Simulation summary

We ran HSE06 hybrid DFT on Fr3(B12H12)I (R-3m) and found that its computed energy gap is 5.28 eV.